First-principles data

Task: estimate the SevenNet-l3i5 (machine-learned potential) result for CsRbLa2O4 (P-6m2, hexagonal).
Answer: volume of the conventional unit cell 166.8 Å³, number of formula units Z 1 and volume per atom 20.84 Å³

Task: estimate the r2SCAN result for InAl3NAs3 (P3m1, trigonal).
Answer: volume of the conventional unit cell 167.0 Å³ and number of atoms in the cell 8

Q: What does r²SCAN+rVV10 give for FeC4O4 (Ibam, orthorhombic)?
A: The volume of the conventional unit cell (36 atoms) is 494.8 Å³ and the volume per atom is 13.74 Å³.

Task: estimate the Tersoff (force field) result for Si3Ge5 (Cm, monoclinic).
Answer: volume of the conventional unit cell 345.6 Å³ and number of formula units Z 2

Q: What does SevenNet-l3i5 (machine-learned potential) give for LiCu3O2 (R-3m)?
A: The volume of the conventional unit cell (hexagonal axes, 18 atoms) is 234.8 Å³.

Task: estimate the rev-vdW-DF2 result for hcp Zn (P63/mmc).
Answer: volume of the conventional unit cell 29.30 Å³ and number of atoms in the cell 2

Q: What does HSE06 give for Y3GeC (Pm-3m, cubic)?
A: The volume of the conventional unit cell (5 atoms) is 110.8 Å³.

Task: estimate the r2SCAN result for Hf2CH2 (P-3m1).
Answer: volume of the conventional unit cell (5 atoms) 50.75 Å³ and volume per atom 10.15 Å³

Q: What does r2SCAN give for K4Pd2Te3Se (Cm, monoclinic)?
A: The volume of the conventional unit cell is 647.0 Å³ and the number of formula units Z is 2.

Q: What does PET-MAD-S 1.6 (machine-learned potential) give for ordered Al0.25Ga0.75Te (Pm-3m, cubic)?
A: The volume of the conventional unit cell is 199.8 Å³ and the number of atoms in the cell is 8.

Task: estimate the r2SCAN result for Y3S4 (Pm-3m, cubic).
Answer: volume of the conventional unit cell 165.1 Å³ and number of atoms in the cell 7

Task: estimate the AM05 result for Ir2Ni (Immm, orthorhombic).
Answer: volume of the conventional unit cell 76.99 Å³ and number of formula units Z 2

Task: estimate the r2SCAN result for WGeSi (Amm2).
Answer: volume of the conventional unit cell (Z = 8) 340.8 Å³

Task: estimate the r²SCAN+rVV10 result for Zr6Ti4MgAg (I4/mmm, tetragonal).
Answer: volume of the conventional unit cell 488.2 Å³ and number of atoms in the cell 24

Q: What does WC give for BSb (F-43m, cubic)?
A: The volume of the conventional unit cell is 145.9 Å³ and the number of formula units Z is 4.

Q: What does r2SCAN give for Zn3Ga2Cr12Se24 (I-4m2)?
A: The volume of the conventional unit cell is 1749 Å³ and the number of formula units Z is 2.